First-principles data

r2SCAN predicts that WRu3 (Pmm2, orthorhombic) has a R(450 nm) of 65 %, a R(550 nm) of 65 %, a R(633 nm) of 64 % and a R(650 nm) of 64 %.